Within r2SCAN, Cr2PdAu6 [C2/m] is found to have a mean Bader basin volume V_Bader of Cr of 11.3 Å^3, a mean Bader basin volume V_Bader of Pd of 16.3 Å^3 and a mean Bader basin volume V_Bader of Au of 18.6 Å^3.

Within r²SCAN+rVV10, C26H32N10NiS2 [P-1, #2] is found to have a mean Bader basin volume V_Bader of Ni of 8.8 Å^3, a mean Bader basin volume V_Bader of C of 10.8 Å^3, a mean Bader basin volume V_Bader of N of 12.8 Å^3, a mean Bader basin volume V_Bader of H of 6.5 Å^3 and a mean Bader basin volume V_Bader of S of 34.3 Å^3.

Within r2SCAN, W2NiB2 [P4/mbm, #127] is found to have a mean Bader basin volume V_Bader of W of 12.5 Å^3, a mean Bader basin volume V_Bader of Ni of 10.1 Å^3 and a mean Bader basin volume V_Bader of B of 8.2 Å^3.

Within r²SCAN+rVV10, KNaHfCl6 [P-31c, #163] is found to have a mean Bader basin volume V_Bader of K of 21.6 Å^3, a mean Bader basin volume V_Bader of Na of 9.1 Å^3, a mean Bader basin volume V_Bader of Hf of 11.4 Å^3 and a mean Bader basin volume V_Bader of Cl of 35.1 Å^3.

Mg2InBi2 [P4/mbm, #127] was studied in r²SCAN+rVV10, where its mean Bader basin volume V_Bader of Mg equals 8.2 Å^3, its mean Bader basin volume V_Bader of In equals 30.7 Å^3 and its mean Bader basin volume V_Bader of Bi equals 43.8 Å^3.

Within r2SCAN, BaCaTi2O6 [Amm2, #38] is found to have a mean Bader basin volume V_Bader of Ba of 20.6 Å^3, a mean Bader basin volume V_Bader of Ca of 12.3 Å^3, a mean Bader basin volume V_Bader of Ti of 7.2 Å^3 and a mean Bader basin volume V_Bader of O of 13.3 Å^3.

Within r2SCAN, Ca2In3Sn [Pmm2] is found to have a mean Bader basin volume V_Bader of Ca of 15.6 Å^3, a mean Bader basin volume V_Bader of In of 31.8 Å^3 and a mean Bader basin volume V_Bader of Sn of 34.7 Å^3.

Within r2SCAN, Bi2Ti4O11 [C2/c, #15] is found to have a mean Bader basin volume V_Bader of Bi of 19.0 Å^3, a mean Bader basin volume V_Bader of Ti of 6.9 Å^3 and a mean Bader basin volume V_Bader of O of 13.0 Å^3.

Within r2SCAN, Ti2Ta4W3 [P-3m1, #164] is found to have a mean Bader basin volume V_Bader of Ti of 10.6 Å^3, a mean Bader basin volume V_Bader of Ta of 17.1 Å^3 and a mean Bader basin volume V_Bader of W of 20.9 Å^3.

Within r2SCAN, CdV2O6 [C2/m, #12] is found to have a mean Bader basin volume V_Bader of Cd of 14.2 Å^3, a mean Bader basin volume V_Bader of V of 7.2 Å^3 and a mean Bader basin volume V_Bader of O of 15.5 Å^3.

Within r2SCAN, AgHgPS4 [Pc] is found to have a mean Bader basin volume V_Bader of Ag of 21.5 Å^3, a mean Bader basin volume V_Bader of Hg of 23.6 Å^3, a mean Bader basin volume V_Bader of P of 10.6 Å^3 and a mean Bader basin volume V_Bader of S of 25.2 Å^3.

Zn4TeSe3 [P-43m, #215] was studied in r²SCAN+rVV10, where its mean Bader basin volume V_Bader of Zn equals 15.1 Å^3, its mean Bader basin volume V_Bader of Te equals 37.2 Å^3 and its mean Bader basin volume V_Bader of Se equals 31.0 Å^3.

Within r²SCAN+rVV10, Cs4GaBr7 [C2, #5] is found to have a mean Bader basin volume V_Bader of Cs of 39.8 Å^3, a mean Bader basin volume V_Bader of Ga of 12.2 Å^3 and a mean Bader basin volume V_Bader of Br of 42.2 Å^3.

Within r2SCAN, Ru2GaP [P4/mmm, #123] is found to have a mean Bader basin volume V_Bader of Ru of 14.4 Å^3, a mean Bader basin volume V_Bader of Ga of 11.0 Å^3 and a mean Bader basin volume V_Bader of P of 11.7 Å^3.

BaMgAgBi2 [I-4m2, #119] was studied in r²SCAN+rVV10, where its mean Bader basin volume V_Bader of Ba equals 29.9 Å^3, its mean Bader basin volume V_Bader of Mg equals 7.9 Å^3, its mean Bader basin volume V_Bader of Ag equals 26.8 Å^3 and its mean Bader basin volume V_Bader of Bi equals 43.2 Å^3.

Within r²SCAN+U, KPuO2(CO3) [P63/mmc] is found to have a mean Bader basin volume V_Bader of K of 18.9 Å^3, a mean Bader basin volume V_Bader of Pu of 15.4 Å^3, a mean Bader basin volume V_Bader of C of 3.0 Å^3 and a mean Bader basin volume V_Bader of O of 14.9 Å^3.

CrSi [P4/nmm, #129] was studied in r2SCAN, where its mean Bader basin volume V_Bader of Cr equals 10.5 Å^3 and its mean Bader basin volume V_Bader of Si equals 12.6 Å^3.

Within r2SCAN, LiVSeS [P63mc, #186] is found to have a mean Bader basin volume V_Bader of Li of 3.5 Å^3, a mean Bader basin volume V_Bader of V of 10.3 Å^3, a mean Bader basin volume V_Bader of Se of 26.9 Å^3 and a mean Bader basin volume V_Bader of S of 24.7 Å^3.

La4Ga2Sn5 [P2/m, #10] was studied in r2SCAN, where its mean Bader basin volume V_Bader of La equals 25.1 Å^3, its mean Bader basin volume V_Bader of Ga equals 24.4 Å^3 and its mean Bader basin volume V_Bader of Sn equals 33.0 Å^3.

TaPdPt4 [C2/m, #12] was studied in r2SCAN, where its mean Bader basin volume V_Bader of Ta equals 11.7 Å^3, its mean Bader basin volume V_Bader of Pd equals 14.2 Å^3 and its mean Bader basin volume V_Bader of Pt equals 16.7 Å^3.

Within r2SCAN, Ta12Sn3Sb [Pmmm, #47] is found to have a mean Bader basin volume V_Bader of Ta of 17.5 Å^3, a mean Bader basin volume V_Bader of Sn of 21.1 Å^3 and a mean Bader basin volume V_Bader of Sb of 22.4 Å^3.

Within r²SCAN+rVV10, In(SeH)Se [Cc, #9] is found to have a mean Bader basin volume V_Bader of In of 20.9 Å^3, a mean Bader basin volume V_Bader of H of 7.1 Å^3 and a mean Bader basin volume V_Bader of Se of 34.7 Å^3.

Within r2SCAN, KNiUS4 [P21/m] is found to have a mean Bader basin volume V_Bader of K of 21.1 Å^3, a mean Bader basin volume V_Bader of Ni of 11.9 Å^3, a mean Bader basin volume V_Bader of U of 18.6 Å^3 and a mean Bader basin volume V_Bader of S of 27.1 Å^3.

Within r²SCAN+U, Li3Mn4PaO12 [Im-3, #204] is found to have a mean Bader basin volume V_Bader of Li of 3.2 Å^3, a mean Bader basin volume V_Bader of Mn of 6.6 Å^3, a mean Bader basin volume V_Bader of Pa of 13.7 Å^3 and a mean Bader basin volume V_Bader of O of 11.5 Å^3.

Pu2Os3Si [R-3m, #166] was studied in r2SCAN, where its mean Bader basin volume V_Bader of Pu equals 17.9 Å^3, its mean Bader basin volume V_Bader of Os equals 18.7 Å^3 and its mean Bader basin volume V_Bader of Si equals 12.8 Å^3.

Within r2SCAN, Ca2ThSi8O20 [I422, #97] is found to have a mean Bader basin volume V_Bader of Ca of 12.1 Å^3, a mean Bader basin volume V_Bader of Th of 17.0 Å^3, a mean Bader basin volume V_Bader of Si of 2.8 Å^3 and a mean Bader basin volume V_Bader of O of 17.4 Å^3.

MnSnF4 [C2, #5] was studied in r²SCAN+U+rVV10, where its mean Bader basin volume V_Bader of Mn equals 10.3 Å^3, its mean Bader basin volume V_Bader of Sn equals 22.3 Å^3 and its mean Bader basin volume V_Bader of F equals 14.4 Å^3.

Sc2Ir5GaB2 [P4/mbm, #127] was studied in r2SCAN, where its mean Bader basin volume V_Bader of Sc equals 9.3 Å^3, its mean Bader basin volume V_Bader of Ir equals 18.2 Å^3, its mean Bader basin volume V_Bader of Ga equals 10.6 Å^3 and its mean Bader basin volume V_Bader of B equals 6.5 Å^3.

GaTe [R3m] was studied in r²SCAN+rVV10, where its mean Bader basin volume V_Bader of Ga equals 20.0 Å^3 and its mean Bader basin volume V_Bader of Te equals 40.7 Å^3.

La3Mg2Zn [P4/mmm, #123] was studied in r2SCAN, where its mean Bader basin volume V_Bader of La equals 30.2 Å^3, its mean Bader basin volume V_Bader of Mg equals 29.5 Å^3 and its mean Bader basin volume V_Bader of Zn equals 28.7 Å^3.

Within r2SCAN, Ti4Ni3Rh2 [C2/m] is found to have a mean Bader basin volume V_Bader of Ti of 9.8 Å^3, a mean Bader basin volume V_Bader of Ni of 14.6 Å^3 and a mean Bader basin volume V_Bader of Rh of 19.6 Å^3.

Mg3Pt2Cu [Cmmm] was studied in r2SCAN, where its mean Bader basin volume V_Bader of Mg equals 5.3 Å^3, its mean Bader basin volume V_Bader of Pt equals 28.2 Å^3 and its mean Bader basin volume V_Bader of Cu equals 20.1 Å^3.